Computed values

triclinic Mn2CuAs2O8 in P-1 | r²SCAN | maximum local spin moment: 4.303 μB
tetragonal Cr2Ra2FrF11 in I4/mmm | r²SCAN+U | minimum Cr–F interatomic distance: 1.91 Å | minimum Ra–F interatomic distance: 2.84 Å | minimum Fr–F interatomic distance: 3.19 Å
orthorhombic Ni2TeO3F2 in Pnma | r²SCAN+U | E_f: -1.65 eV per atom
Si-Ge-O glass (cation ratio Si:Ge = 79:21) | r²SCAN with HSE06's shift (remark: a learned potential made the glass) | computed Tauc gap: 5.975 eV | optical constant n at 633 nm: 1.503
orthorhombic NiFe13 in Amm2, (100)-plane biaxial strain: +0.75% | PBEsol (remark: doubtful) | electronic DOS in a window of about ±0.4 eV centered on the Fermi energy: 1.201 states/eV per atom | spin polarisation in the vicinity of the Fermi level: 4.93 % | maximum local spin moment: 1.659 μB | ΔE vs. the undeformed cell: 2.223 meV/atom | half-trace of the in-plane stress tensor (compression negative): 4.559 GPa
monoclinic TaCeCa2N4 in P2/m | r²SCAN | net spin moment: 0.00 μB per atom
Pnma TiB(001) on I-42d ZnSnSb2(100) | r²SCAN+rVV10 with HSE06 band edges (remark: this method failed a lab check: a barrier's change between two metals on one substrate) | electron Schottky barrier: 0.26 eV | hole Schottky barrier: 0.10 eV
tetragonal GaZnBaGe2 in I-4m2 | r²SCAN | E_f: -0.40 eV per atom
orthorhombic FeSeS in Pmn2_1 | r²SCAN | elastic tensor component C44: 129 GPa | elastic tensor component C55: 127 GPa | elastic tensor component C66: 90.3 GPa
rhombohedral UY3Tl3Te8 in R-3m | r²SCAN+rVV10 | opposite-spin valence band edge below the VBM: 0.15 eV | E_CBM(opposite spin) − E_CBM: 0.87 eV
NaBiHf2O6 in Imm2, -1% uniaxial strain along [001] | HISS+SOC | computed band gap: 4.44 eV
tetragonal Pt6CoMn in P4mm | HSE06 | computed band gap: 0.00 eV